EAM (force field) gives PdCo₆ (space group #12) a GH of 53.94 GPa, an E_Hill of 146.7 GPa, a VRH Poisson's ratio of 0.360, an isotropic aggregate VP of 5.166 km s⁻¹, a S-wave velocity of the polycrystalline material of 2.416 km s⁻¹ and a Debye temperature from elastic constants of 355.6 K.

r2SCAN+rVV10 predicts that BaSr2MnSe4 (space group Cmcm) has a valence-band separation Ev1 − Ev2 within the VBM spin channel of 0.07 eV.

r2SCAN+rVV10 gives In₄Br₇ (space group #166) a DOS effective mass md* of the conduction band of 0.65 m_0, a 300 K effective density of conduction-band states NC of 1.3e+19 cm^-3, an energy offset of the second conduction band from the first of 0.05 eV, a hole eff. mass of 3.7 m_0, a hole density-of-states effective mass of 7.0 m_0 and an effective density of states for holes at room temperature of 4.6e+20 cm^-3.

r²SCAN gives SrNiGaGe₂ (space group #119) a Ge 4s electron count per atom (filled states) of 1.4, an occupied Ge 4s band center relative to the Fermi level of -9.13 eV, a Ge 4p electron count per atom (filled states) of 3.2 and an occupied Ge 4p band center relative to the Fermi level of -3.44 eV.

r²SCAN predicts that MgZr₂Sn (space group #139) has a DOS within ~0.2 eV of EF of 0.559 states/eV per atom, a Fermi velocity averaged over the Fermi surface of 4.509 10⁵ m/s, an intraband plasma frequency ωp (isotropic average) of 3.998 eV, an in-plane Drude plasma frequency of 4.596 eV, a c-axis Drude plasma frequency of 2.393 eV and a ρ0λ averaged over transport directions of 16.33 10⁻¹⁶ Ω m².

r2SCAN+rVV10 predicts that beta-TlB₃O₅ has a density of 4.97 g cm⁻³, an energy relative to competing phases of 9 meV atom⁻¹ and a cohesion energy of 6.31 eV atom⁻¹.

HSE06 predicts that K₂FeNpO₆ (space group #225) has a max. abs. magnetic moment per Fe atom (within atomic spheres) of 4.04 μB.

r2SCAN+rVV10 gives HfPSe (space group #129) a Fermi-level DOS including spin-orbit effects of 0.24 per eV per atom.

r²SCAN gives Rh2Pt (space group Pnma) a shortest Rh–Rh distance of 2.69 Å and a shortest Rh–Pt bond length of 2.70 Å.

PET-OMAD-S (machine-learned potential) gives ordered In₀.₅Al₀.₅Sb (space group #160) (ε_[11-20] = -0.8%, uniaxial) a frequency of the lowest Γ-point optical mode (negative values denote imaginary frequencies) of 30.44 cm^-1.

HSE06+D3 predicts that CdTe (space group P42/mnm) has a calculated E_gap of 1.79 eV. Experiment gives CdTe (phase not stated) a band gap of 1.5 eV (bulk crystal).

HSE06 predicts that BiZnInF₆ (space group #149) has a calculated E_gap of 4.37 eV.

r²SCAN predicts that La₂RhPd₃In₂ (space group #156) has an average Bader charge of La of 1.52 e, an average Bader charge of Rh of -1.00 e, an average Bader charge of Pd of -0.86 e and an average Bader charge of In of 0.27 e.

r²SCAN predicts that CaPdCd₂ (space group #62) has a rigidity modulus of 22 GPa and an elastic modulus (E) of 60 GPa.

r²SCAN predicts that Ca2YPt (space group P4mm) has an average Bader charge of Ca of 1.06 e, an average Bader charge of Y of 0.24 e and an average Bader charge of Pt of -2.35 e.

r2SCAN+rVV10 predicts that F-43m YPtSb(100) on Fm-3m PbS(100) has a work of separation (WoS) of 0.867 J/m^2 and a minimum interfacial distance of 2.47 Å.

r²SCAN gives FePtCu₂ (space group #99) (constrained to the FeNiCu₂ lattice) a DOS within ~0.2 eV of EF of 0.505 states/eV per atom, a Fermi velocity averaged over the Fermi surface of 5.528 10⁵ m/s, a near-EF spin polarization of -36.13 % and a maximum site-projected spin moment of 2.925 μB.

r²SCAN gives BaAcFe₂O₅ (space group #123) a total magnetic moment per atom of 0.00 Bohr magnetons per atom.

vdW-DF-cx predicts that a (110) film of MnPtCuAl (~11 Å thick) has a total magnetic moment per atom of 0.96 Bohr magnetons per atom.

r²SCAN gives CeFe₂Al₈ (space group #55) a mean Bader basin volume V_Bader of Ce of 21.5 Å³, a mean Bader basin volume V_Bader of Fe of 29.8 Å³ and a mean Bader basin volume V_Bader of Al of 12.2 Å³.

r2SCAN+rVV10 gives Na₃Sr₂EuSb₂As (space group #38) an electron effective mass m* of 0.28 m_0.

r²SCAN gives YZrB₄ (space group #191) an E_form of -0.85 eV atom⁻¹.

HSE06+SOC predicts that α-BaAl₂Ge₂ has a relaxation-time-normalized electrical conductivity of the undoped crystal parallel to the a axis at room temperature of 7.4 ×10¹⁸ per Ω m s, a relaxation-time-normalized electrical conductivity of the undoped crystal parallel to the a axis at 600 K of 9.6 ×10¹⁸ per Ω m s, a relaxation-time-normalized electrical conductivity of the undoped crystal parallel to the a axis at 900 K of 12 ×10¹⁸ per Ω m s, an undoped electrical conductivity over relaxation time along the b axis at room temperature of 15 ×10¹⁸ per Ω m s, an undoped electrical conductivity over relaxation time along the b axis at 600 K of 20 ×10¹⁸ per Ω m s and an undoped electrical conductivity over relaxation time along the b axis at 900 K of 27 ×10¹⁸ per Ω m s.

DD-r2SCANH predicts that Ti₃O₃N₂ (space group #63) has a calculated E_gap of 2.80 eV.